Calculated properties

Calculations on monoclinic Na2InScSeS3 in Pm with AM05 yield a unit cell volume (Z = 1) of 171.2 Å³.